Simulation summary

Task: estimate the GGA-PBEsol result for Au4 Pd1 Sn1 (C2/m, no. 12).
Answer: ΔHf -0.14 eV atom⁻¹

Task: estimate the r²SCAN+U result for a (1 2 -1) slab of Cu3 O4 Ti1 (P-1, no. 2) (on: cation).
Answer: energy of adsorption of CO at a metal or metalloid ion site -0.53 eV

Q: What does r²SCAN give for Mn1 Pt6 Y1 (P4/mmm, no. 123)?
A: The avg. Im ε_inter for λ from 800 to 2500 nm is 39.

Task: estimate the r²SCAN result for Er1 Pd1 Tl1 (P-62m, no. 189).
Answer: ΔHf -0.73 eV atom⁻¹

Task: estimate the r²SCAN+U result for Ca1 Np1 O6 V1 (P2_1/c, no. 14).
Answer: total magnetic moment per atom 0.00 μB/atom

Q: What does r²SCAN give for La3Rh2In4 (P-6)?
A: The C11 is 104 GPa, the C12 is 52.7 GPa, the C13 is 69.2 GPa, the C33 is 102 GPa and the C44 is 41.8 GPa.

Q: What does r²SCAN give for a (0 0 1) slab of Ba1 Ir2 P2 (I4/mmm, no. 139) (outermost layer half a plane of Ba, subsurface P)?
A: The vacuum work function is 1.64 eV.

Q: What does r²SCAN give for Mg2Ag4Zn3 (C2/m)?
A: The volume is 16.6 Å³ per atom.

Q: What does r²SCAN give for La2 Mg1 O2 Se2 (P-4m2, no. 115) (at 300 K)?
A: The phonon frequency below which 50% of the heat is carried for a grain size of 100 nm is 86 cm-1 and the phonon frequency below which 90% of the heat is carried for a grain size of 100 nm is 349 cm-1.

Task: estimate the r²SCAN+U result for Cr1 Er1 O3 (Pnma, no. 62).
Answer: average second-order on-site IFC of Er atoms 237 N/m, average second-order on-site IFC of Cr atoms 384 N/m and average second-order on-site IFC of O atoms 217 N/m

Task: estimate the r²SCAN+U result for Cr(OH)Cl2·H2O (I4_1, no. 80).
Answer: total magnetic moment per atom 0.38 μB/atom

Task: estimate the SevenNet-l3i5 (machine-learned potential) result for Au1 K1 Na2 Se2 (Pnnm, no. 58).
Answer: volume 28.3 Å³ per atom

Q: What does r²SCAN give for N5 Ta3 Ti3 (P6_3mc, no. 186)?
A: The total magnetic moment per atom is 0.00 μB/atom.

Q: What does r²SCAN give for O8 Pu1 Rb1 V2 (C2/m, no. 12)?
A: The effective density of states in the valence band at 300 K is 1.7e+20 cm⁻³, the energy separation to the next valence band of the same spin is 0.15 eV and the energy offset to the valence-band maximum of the other spin channel is 0.69 eV.

Q: What does r²SCAN give for Cu6 Mo1 Se8 Ti1 (P-42m, no. 111)?
A: The mean Cu Bader volume is 14.6 Å3, the mean Ti Bader volume is 10.0 Å3, the mean Mo Bader volume is 14.9 Å3 and the mean Se Bader volume is 29.8 Å3.

Q: What does GGA-PBEsol give for Ga5Al3As8 (R3m) (+1% uniaxial strain along [11-20], other dimensions held)?
A: The electron effective mass is 0.05 mₑ.

Task: estimate the GFN1-xTB (tight binding) result for C1 Ge4 Si1 Sn2 (Fmm2, no. 42) (+2.4% uniaxial strain along [001]).
Answer: lowest optical-branch frequency at the BZ center (negative for an imaginary mode) 42.62 cm-1

Q: What does r²SCAN give for RbMgRu2O8 (P-3)?
A: The calculated Eg (insulating spin channel) is 2.95 eV.

Task: estimate the r²SCAN result for Pd2 Pt1 Sb4 (C2/m, no. 12).
Answer: absorption cross section per unit volume of a small sphere in water from 400 to 700 nm 14 μm²/μm³ and absorption cross section per unit volume of a small sphere in water from 700 to 1350 nm 4.2 μm²/μm³

Task: estimate the r²SCAN result for Pd2HfIn (P4/mmm).
Answer: ΔHf -0.67 eV atom⁻¹

Q: What does r²SCAN give for B4 Eu1 Ir4 (P4_2/n, no. 86)?
A: The volume dependence of the magnetic moment, ∂ln m/∂ln V is 0.06 and the bulk modulus −V(∂P/∂V) is 234 GPa.

Q: What does r²SCAN + SOC give for Pt2CoGa (I4/mmm)?
A: The spin part of the magnetisation is 0.46 T.

Q: What does r²SCAN give for Hg2 S1 Se2 Te1 Zn2 (Pm, no. 6) (remark: doubtful: the gap is so narrow that the bands may be inverted)?
A: The hole conductivity effective mass (directional harmonic mean) is 0.095 mₑ.

Task: estimate the r²SCAN result for Ag3 In1 Sc1 (Cmcm, no. 63).
Answer: C11 174 GPa, C12 81.6 GPa, C13 41.1 GPa, C22 126 GPa, C23 80.6 GPa and C33 160 GPa